First-principles data

Within r²SCAN, CaF2 (space group Pnma) (at 300 K) is found to have a κ_ph of 2.8 W/(m·K), a monoisotopic lattice thermal conductivity of 2.8 W/(m·K), a lattice thermal conductivity κ_L for 100 nm grains of 2.6 W/(m·K), a phonon thermal diffusivity D_ph of 0.96 mm²/s, a heat capacity at constant volume (C_v) of 2.95 MJ/(m³ K) and an anharmonic linewidth/frequency (heat-capacity-weighted, %) of 4.6. Measurements on CaF2 (cubic, Fm-3m) find a thermal conductivity of 9.71 W/(m K) (single crystal, 309 K).
Within r²SCAN, Lu5Y3O12 (space group I212121) (at 600 K) is found to have a κ_ph of 5.3 W/(m·K), a monoisotopic lattice thermal conductivity of 5.3 W/(m·K), a lattice thermal conductivity κ_L for 100 nm grains of 3.3 W/(m·K), a phonon thermal diffusivity D_ph of 1.9 mm²/s, a heat capacity at constant volume (C_v) of 2.74 MJ/(m³ K) and an anharmonic linewidth/frequency (heat-capacity-weighted, %) of 3.1.
Within r²SCAN, CaAs2 (space group P21/m) (at 300 K) is found to have a κ_ph of 3.4 W/(m·K), a monoisotopic lattice thermal conductivity of 3.4 W/(m·K), a lattice thermal conductivity κ_L for 100 nm grains of 2.4 W/(m·K), a phonon thermal diffusivity D_ph of 2.0 mm²/s, a heat capacity at constant volume (C_v) of 1.71 MJ/(m³ K) and an anharmonic linewidth/frequency (heat-capacity-weighted, %) of 1.8.
Within r2SCAN+rVV10, MnInAlTe4 (space group I-4) (at 600 K) is found to have a κ_ph of 1.6 W/(m·K), a monoisotopic lattice thermal conductivity of 1.6 W/(m·K), a lattice thermal conductivity κ_L for 100 nm grains of 1.1 W/(m·K), a phonon thermal diffusivity D_ph of 1.3 mm²/s, a heat capacity at constant volume (C_v) of 1.23 MJ/(m³ K) and an anharmonic linewidth/frequency (heat-capacity-weighted, %) of 3.1.
Within r²SCAN, barium silicide (Ba2Si) (space group Pnma, No. 62) (at a temperature of 300 K) is found to have a lattice thermal conductivity along the a axis of 1.0 W/(m·K), a b-axis lattice thermal conductivity of 1.1 W/(m·K) and a lattice thermal conductivity along [001] of 1.1 W/(m·K).
Within r²SCAN, CoEuOS (space group P63mc, No. 186) (at a temperature of 300 K) is found to have a κ_ph of 8.7 W/(m·K), a monoisotopic lattice thermal conductivity of 8.8 W/(m·K), a lattice thermal conductivity κ_L for 100 nm grains of 4.9 W/(m·K), a phonon thermal diffusivity D_ph of 4.1 mm²/s, a heat capacity at constant volume (C_v) of 2.13 MJ/(m³ K) and an anharmonic linewidth/frequency (heat-capacity-weighted, %) of 1.3.
Within r2SCAN+U, barium cobalt fluoride (Ba2CoF6) (space group Cmce, No. 64) (at a temperature of 300 K) is found to have a κ_ph of 2.5 W/(m·K), a monoisotopic lattice thermal conductivity of 2.5 W/(m·K), a lattice thermal conductivity κ_L for 100 nm grains of 2.1 W/(m·K), a phonon thermal diffusivity D_ph of 1.1 mm²/s, a heat capacity at constant volume (C_v) of 2.24 MJ/(m³ K) and an anharmonic linewidth/frequency (heat-capacity-weighted, %) of 4.1.
Within r²SCAN, Ca2P2Se6 (space group P21/c, No. 14) (at a temperature of 300 K) is found to have a κ_ph of 0.92 W/(m·K), a monoisotopic lattice thermal conductivity of 0.92 W/(m·K), a lattice thermal conductivity κ_L for 100 nm grains of 0.74 W/(m·K), a phonon thermal diffusivity D_ph of 0.61 mm²/s, a heat capacity at constant volume (C_v) of 1.50 MJ/(m³ K) and an anharmonic linewidth/frequency (heat-capacity-weighted, %) of 3.1.